DFT results

1. CaMgAuAl [C2/m]: r2SCAN meta-GGA interband part of Im ε(ω) at a photon energy of 3 eV 11, interband part of Im ε(ω) at a photon energy of 5 eV 3.4
2. Sc2TiPd9 [P4/mmm]: r2SCAN meta-GGA scandium 3d density of states at the Fermi energy per eV per scandium atom 0.37, titanium 3d density of states at the Fermi energy per eV per titanium atom 0.75, palladium 4d density of states at the Fermi energy per eV per palladium atom 0.31
3. Ti5MoRh4 [P4/mmm]: PET-OMat-S (machine-learned potential) C11 190.9 GPa, C12 206.0 GPa, C13 128.7 GPa, C33 295.5 GPa, C44 50.69 GPa
4. CaMgSbH [P4/nmm]: r2SCAN meta-GGA formation energy -0.75 eV atom⁻¹